SrAlSn3 [I4mm] by DFT (r2SCAN) → calculated band gap with spin-orbit coupling 0.00 eV
ScHfInAl [P4mm] by DFT (r2SCAN) → calculated band gap with spin-orbit coupling 0.00 eV
Ti7TaN8 [Fm-3m] by DFT (r2SCAN) → calculated band gap with spin-orbit coupling 0.00 eV
ZrRuRhIn [F-43m] by hybrid DFT (HSE06) → calculated band gap with spin-orbit coupling 0.00 eV
Pt2RhSb [P4/mmm] by hybrid DFT (HSE06) → calculated band gap with spin-orbit coupling 0.00 eV
BaAu2Sn2 [I4/mmm] by DFT (r2SCAN) → calculated band gap with spin-orbit coupling 0.00 eV
ScW5Mo6 [Immm] by DFT (r2SCAN) → calculated band gap with spin-orbit coupling 0.00 eV
Ba4CaZr5O15 [Cmmm] by hybrid DFT (HSE06) → calculated band gap with spin-orbit coupling 4.67 eV
SrZrTe4 [Cmcm] by hybrid DFT (HSE06) → calculated band gap with spin-orbit coupling 0.00 eV
HfMn6GaSn5 [P-6m2] by DFT (r2SCAN) → calculated band gap with spin-orbit coupling 0.00 eV
Ti3Ta3Sn2 [R32] by DFT (r2SCAN) → calculated band gap with spin-orbit coupling 0.00 eV
La3Ir3Si [C2/m] by DFT (r2SCAN) → calculated band gap with spin-orbit coupling 0.00 eV